Compound, Symmetry, Theory, Position of the reflectivity dip [nm], Reflectivity at the bottom of the spectral dip [%]
CaMgAuIn, "C2/m, no. 12", r2SCAN, 660, 57